Crystal & Symmetry & Theory & Remark & Result \\
\hline
Tl2Cd3Te4 & P42/nnm, tetragonal & r2SCAN+rVV10 & - & cell volume V 594.5 Å³; number of atoms in the cell 18; volume per atom 33.03 Å³ \\
TaNbC2 & R-3m & MACE-MPA-0 (machine-learned potential) & - & cell volume V (hexagonal axes) 135.9 Å³; number of formula units Z 3; volume per atom 11.32 Å³ \\
manganese metal (Mn) & Im-3m, cubic & MACE-MPA-0 (machine-learned potential) & - & cell volume V 21.98 Å³; number of atoms in the cell 2 \\
Rb2PuO2F4 & C2/m, monoclinic & r2SCAN+U & - & cell volume V 320.8 Å³; number of atoms in the cell 18 \\
CaZn(NH2)2F2 & Cmcm, orthorhombic & HSE06 & - & cell volume V 420.8 Å³; number of formula units Z 4 \\
CAsF5N2OTe2 & P21/c, monoclinic & SevenNet-0+D3(BJ) (machine-learned potential) & doubtful: it relaxed to a cell whose proportions differ from the given one's by over 8% & cell volume V (48 atoms) 728.1 Å³ \\
TiSiO4 & F-43m & r2SCAN+D3(BJ)-ATM & - & cell volume V (Z = 4) 489.7 Å³; volume per atom 20.40 Å³ \\
SnSiTe3 & P-31m, trigonal & BEEF-vdW & - & cell volume V (Z = 2) 338.1 Å³ \\
Sr4PtSb2 & I-42d & r²SCAN & - & cell volume V (Z = 4) 937.7 Å³ \\
SnGe3 & P3m1, trigonal & LDA & - & cell volume V (4 atoms) 100.0 Å³ \\
ZrTiCo2 & P42/mmc, tetragonal & r²SCAN & - & cell volume V 238.8 Å³; number of formula units Z 4 \\
Cr2Tl & I4/mmm, tetragonal & PBEsol & - & cell volume V 87.81 Å³; number of formula units Z 2 \\
U2V2C3 & C2/m & r²SCAN & - & cell volume V (14 atoms) 178.1 Å³ \\
BaCdTiSe4 & P21/m, monoclinic & PET-OMat-S+D3(BJ) (machine-learned potential) & - & cell volume V 386.7 Å³; number of atoms in the cell 14; volume per atom 27.62 Å³ \\
Co4InBi & P-6m2, hexagonal & MACE-MPA-0 (machine-learned potential) & - & cell volume V 87.28 Å³; number of formula units Z 1 \\
geversite (platinum diantimonide) & - & MACE-MPA-0 (machine-learned potential) & - & cell volume V (Z = 4) 281.4 Å³; volume per atom 23.45 Å³ \\
CsRbCd2OSe2 & P-1, triclinic & PBEsol & - & cell volume V (14 atoms) 388.6 Å³ \\
K3PdH5 & P4/mbm & r²SCAN & - & cell volume V (Z = 2) 311.9 Å³ \\
Li3O & P-31m, trigonal & r2SCAN+SOC & - & cell volume V 117.9 Å³; number of formula units Z 2 \\
CaNdBi & I4/mmm, tetragonal & r2SCAN+rVV10 & - & cell volume V (Z = 4) 386.6 Å³ \\
K2Ca2PAs & P4mm, tetragonal & vdW-DF3-opt1 & - & cell volume V (6 atoms) 185.6 Å³ \\
BaCaAs2 & P-6m2, hexagonal & PET-MAD-S 1.6+D3(BJ) (machine-learned potential) & - & cell volume V 123.0 Å³; number of formula units Z 1; volume per atom 30.75 Å³ \\
CdHg3Sn4Se4 & P3m1 & r²SCAN & - & cell volume V (12 atoms) 333.5 Å³; volume per atom 27.79 Å³ \\
ThTi2N4 & Fd-3m, cubic & r²SCAN & - & cell volume V (Z = 8) 728.6 Å³ \\
L12 Fe3Ni & Pm-3m & EAM (force field) & - & cell volume V (4 atoms) 42.22 Å³ \\
AgMnO3 & R-3, rhombohedral & r²SCAN & - & cell volume V (hexagonal axes, 30 atoms) 334.5 Å³ \\
double perovskite Ca2FeSbO6 & - & r2SCAN+U & - & cell volume V 233.6 Å³; number of atoms in the cell 20 \\
yttrium tantalate (YTaO4) & P-4m2, tetragonal & PET-OMAD-S (machine-learned potential) & - & cell volume V 67.11 Å³; number of formula units Z 1 \\
Zn5STe4 & Imm2 & MACE-MPA-0 (machine-learned potential) & - & cell volume V 554.6 Å³; number of formula units Z 2 \\
gallium(I) bromide (GaBr) & P-3m1, trigonal & r2SCAN+rVV10 & - & cell volume V (4 atoms) 115.4 Å³ \\
BeZn3S4 & P-43m & PET-OMAD-S (machine-learned potential) & - & cell volume V 142.8 Å³; number of atoms in the cell 8 \\
Ba3Mg3Pd3Zn2Cd & Cm & HSE06 & - & cell volume V 663.1 Å³; number of atoms in the cell 24 \\